## C10H10Br4 [P21/c]
r2SCAN+rVV10 results
unit cell volume (Z = 2): 588.0 Å³